DFT results

Within r²SCAN+rVV10, HgAg2GeTe3S in Cm, No. 8 is found to have a heat capacity at 50 K and constant volume of 101.6 J/(mol K), a heat capacity at 100 K and constant volume of 152.8 J/(mol K), a heat capacity at 200 K and constant volume of 184.0 J/(mol K), a heat capacity at 298 K and constant volume of 192.0 J/(mol K), a heat capacity at 600 K and constant volume of 197.6 J/(mol K) and a heat capacity at 1000 K and constant volume of 199.2 J/(mol K).